At the r2SCAN+rVV10 level, ZnSnAs2(100) covered by CdSnAs2(100), fit 3 shows a work of separation per unit interface area of 1.56 J m-2, a min. cross-interface atomic distance of 2.46 angstrom and an interface dipole Δ of -0.13 eV.
According to r2SCAN+rVV10, Pnma YF3(010) on Pn-3m SiC2N4(100) has a work of separation per unit area of 0.781 J m-2, a smallest cross-interface atomic separation of 1.65 angstrom and an interface dipole Δ of -1.72 eV.
According to r2SCAN+rVV10, bilayer ScAgP2S6 (remark: this method failed a lab check: work of separation) has a separation energy per unit area of 0.246 J m-2.
According to r2SCAN+rVV10, BaCu2S2(001) covered by Y2SiO5(11-1) has a work of separation per unit area of 1.32 J m-2, a smallest cross-interface atomic separation of 2.10 angstrom and an interface dipole Δ of -0.21 eV.
At the r2SCAN+rVV10 level, ZrNi3(10-10) covered by Re(10-10), fit 3 shows a work of separation per unit area of 5.75 J m-2, a smallest cross-interface atomic separation of 2.59 angstrom and a ΔΦ (Re relative to ZrNi3) of -0.0790 eV.
According to r2SCAN+rVV10, NaI(100) covered by Ir3Si(001) (remark: this method failed a lab check: work of separation) has a work of separation per unit area of 0.79 J m-2.
At the r2SCAN+rVV10 level, Ru(10-10) covered by NbRu(111) shows a work of separation per unit area of 5.21 J m-2, a smallest cross-interface atomic separation of 2.47 angstrom and a ΔΦ (NbRu relative to Ru) of -0.431 eV.
According to r2SCAN+rVV10, Fm-3m ZrC(100) on Fm-3m Au(100) has a work of separation per unit area of 2.30 J m-2, a smallest cross-interface atomic separation of 2.17 angstrom and a ΔΦ (ZrC relative to Au) of -1.09 eV.
According to r2SCAN+rVV10, SrCu2O2(101) covered by hexagonal C(0001) (remark: this method failed a lab check: work of separation) has a work of separation per unit area of 0.413 J m-2.
According to r2SCAN+rVV10, La-terminated La2SiO5(010) covered by Pd(111) (remark: this method failed a lab check: a work of adhesion's change between two substrates) has an interface separation energy of 1.08 J m-2, an interfacial work of adhesion (bounded above by 2γ of the metal) of 1.08 J m-2 and a contact angle of 115 deg.
According to r2SCAN+rVV10, BaSnO3(100) covered by CsGeI3(11-20), fit 3 has a work of separation per unit area of 0.304 J m-2, a smallest cross-interface atomic separation of 2.92 angstrom and an interface dipole Δ of 0.202 eV.
According to r2SCAN+rVV10, BaO(100) covered by Bi2OS2(001) has a work of separation per unit area of 0.598 J m-2, a smallest cross-interface atomic separation of 3.25 angstrom and an interface dipole Δ of 1.75 eV.